Computed values

Lu5Cu4Al (P4/mmm, #123) / r²SCAN+SOC / density of electronic states g(E) within roughly 0.2 eV on either side of the Fermi level 0.531 states/eV per atom